| Formula | Space group | Functional | Crystallographic density Dx [g/cm³] | E_compound − E_competing phases [meV/atom] | Cohesion energy [eV atom⁻¹] |
|---|---|---|---|---|---|
| InGaSe3 | Cm, no. 8 | r²SCAN+rVV10 | 5.23 | 25 | 3.43 |